compound; symmetry; case; functional; remark; result
tetragonal Zn3BeSe4; I-42m; vanadium at the Zn position, Wyckoff 4d, x = 0, y = 0.5, z = 0.25; r²SCAN with HSE06 band edges; -; "zero phonon line (hole capture at charge 0) 1.49 eV; relaxation energy (hole capture at charge 0) 0.39 eV; mean phonon energy (hole capture at charge 0) 28 meV; lower bound on the Huang Rhys factor (hole capture at charge 0) 13.9; classical barrier to nonradiative capture (hole capture at charge 0) 0.76 eV; emission peak if radiative (hole capture at charge 0) 1.10 eV"
orthorhombic yttrium molybdate; Pba2; Y interstitial; r²SCAN with HSE06 band edges; further charges may be stable; "zero phonon line (hole capture at charge +2) 2.34 eV; relaxation energy (hole capture at charge +2) 1.25 eV; mean phonon energy (hole capture at charge +2) 74 meV; classical barrier to nonradiative capture (hole capture at charge +2) 0.24 eV; emission peak if radiative (hole capture at charge +2) 1.09 eV; emission width at 300 K (hole capture at charge +2) 0.76 eV"
B-type scandium(III) oxide; -; Al at the Sc position, 4i Wyckoff site with reduced coordinates (0.47, 0, 0.18); r²SCAN with HSE06 band edges; -; "zero phonon line (electron capture at charge +1) 4.56 eV; relaxation energy (electron capture at charge +1) 1.30 eV; mean phonon energy (electron capture at charge +1) 55 meV; lower bound on the Huang Rhys factor (electron capture at charge +1) 23.9; classical barrier to nonradiative capture (electron capture at charge +1) 2.03 eV; emission peak if radiative (electron capture at charge +1) 3.25 eV"
aragonite-type lead(II) carbonate; -; O vacancy defect, Wyckoff position 8d at (0.09, 0.04, 0.82); r²SCAN with HSE06 band edges; further charges may be stable; "zero phonon line (hole capture at charge 0) 2.42 eV; relaxation energy (hole capture at charge 0) 1.46 eV; mean phonon energy (hole capture at charge 0) 79 meV; classical barrier to nonradiative capture (hole capture at charge 0) 0.16 eV; emission peak if radiative (hole capture at charge 0) 0.96 eV; emission width at 300 K (hole capture at charge 0) 0.84 eV"